Simulation summary

compound  symmetry  method  result
rhombohedral SbI3  R-3  PBE+D3(BJ)  unit cell volume (hexagonal axes, Z = 6) 967.4 Å³; volume per atom 40.31 Å³
CdNiF6  R-3  r2SCAN+rVV10  unit cell volume (hexagonal axes, Z = 3) 284.6 Å³
SrZnIn3  Fmm2  vdW-DF3-opt1  unit cell volume 507.6 Å³; number of formula units Z 4; volume per atom 25.38 Å³
SrO2  Immm  mBEEF  unit cell volume 94.42 Å³; number of atoms in the cell 6
Ca2TaNO3  Cmcm  SevenNet-0 (machine-learned potential)  unit cell volume 390.3 Å³; number of atoms in the cell 28
BaLaPtSi3  Cmme  DFT (r2SCAN)  unit cell volume 1139 Å³; number of formula units Z 8
YPtNi  Imma  DFT (LDA)  unit cell volume 191.4 Å³; number of atoms in the cell 12; volume per atom 15.95 Å³
Zn3Hg2Se2Te3  Cm  hybrid DFT (HSE06)  unit cell volume 580.2 Å³; number of formula units Z 2